Computed values

At the r²SCAN+U level, quadruple perovskite Mn7PrO12 in R-3, rhombohedral shows a cell volume (hexagonal axes) of 627.6 Å³ and a number of formula units Z of 3.

According to r2SCAN, MgRb6Si8 in Pa-3, cubic has a cell volume of 2235 Å³, a number of atoms in the cell of 60 and a volume per atom of 37.25 Å³.

At the r2SCAN level, MgNi3Ge2 in P6mm shows a volume of the conventional unit cell of 84.78 Å³ and a number of formula units Z of 1.

According to rev-vdW-DF2, Hg4Se3S in Pm, monoclinic has a unit cell volume of 213.3 Å³ and a number of formula units Z of 1.

At the HSE06 level, GaAl3Cd2Se8 in C2, monoclinic shows a unit cell volume (28 atoms) of 733.6 Å³.

At the r2SCAN level, Hf2As2S in P-3m1, trigonal shows a cell volume (Z = 1) of 119.3 Å³.

At the PBEsol level, AlSc3O in Pmmm, orthorhombic shows a volume of the unit cell (5 atoms) of 83.57 Å³ and a volume per atom of 16.71 Å³.

At the r2SCAN level, In7Si2 in P-3m1 shows a unit cell volume of 1855 Å³, a number of atoms in the cell of 72 and a volume per atom of 25.76 Å³.

At the LDA level, 1T-HfSe2 shows a unit cell volume (Z = 1) of 69.49 Å³ and a volume per atom of 23.16 Å³.

According to r²SCAN+rVV10, monoclinic NbTe2 has a cell volume V (18 atoms) of 481.3 Å³.

At the PBE level, VTiC2 in P4/mmm, tetragonal shows a conventional cell volume (Z = 1) of 38.05 Å³.

According to r²SCAN+rVV10, BiSc2Se in P-6m2, hexagonal has a unit cell volume (Z = 1) of 95.44 Å³.

According to LDA, trigonal Te has a unit cell volume of 96.33 Å³ and a number of atoms in the cell of 3.

At the r2SCAN level, Pb3SSe2 in C2/m shows a unit cell volume (Z = 2) of 342.6 Å³.

According to r²SCAN+D3(BJ)-ATM, NbKO3 in Amm2, orthorhombic has a cell volume (10 atoms) of 129.1 Å³.

According to PBE, Ge3Si in P-4m2 has a cell volume (4 atoms) of 91.91 Å³.

According to r²SCAN+rVV10, SnCaSrGeSe4 in P-1, triclinic has a unit-cell volume (24 atoms) of 653.7 Å³ and a volume per atom of 27.24 Å³.

According to LDA, Mo3CrTi2 in R-3m, rhombohedral has a cell volume (hexagonal axes, 18 atoms) of 274.2 Å³.

At the BLYP level, MgZnSi2N4 in Pc shows a unit cell volume (16 atoms) of 176.9 Å³.

According to r²SCANh, TiNi4GeO8 in F-43m, cubic has a cell volume (56 atoms) of 563.4 Å³.

At the r2SCAN level, SnSiO4 in P2/c, monoclinic shows a unit cell volume (12 atoms) of 115.4 Å³.

At the r2SCAN level, CoTaSi2 in P1, triclinic shows a volume of the unit cell of 770.4 Å³ and a number of atoms in the cell of 60.

At the r2SCAN level, Cu2Pt8Mn in C2/m, monoclinic shows a volume of the unit cell of 320.8 Å³ and a number of formula units Z of 2.

According to PBE, cubic TiSrO3 has a cell volume (Z = 1) of 61.20 Å³.